Computed values

NiTeSe in P3m1, on the lattice of PdTeSe
functional: r2SCAN
300 K lattice-scattering resistivity in the basal plane: 37.49 μΩ cm
phonon-limited electrical resistivity ρc at 300 K: 45.62 μΩ cm
electron-phonon mass enhancement parameter λ: 0.514
electronic mean free path at T = 300 K: 4.798 nm

Ti3In in P4/mmm
functional: PBEsol
300 K lattice-scattering resistivity in the basal plane: 32.22 μΩ cm
phonon-limited electrical resistivity ρc at 300 K: 47.90 μΩ cm
electron-phonon mass enhancement parameter λ: 0.450
electronic mean free path at T = 300 K: 3.746 nm

ordered Ta0.5Nb0.5WC in P3m1
functional: r2SCAN
300 K lattice-scattering resistivity in the basal plane: 13.43 μΩ cm
phonon-limited electrical resistivity ρc at 300 K: 10.46 μΩ cm
electron-phonon mass enhancement parameter λ: 0.375
electronic mean free path at T = 300 K: 9.275 nm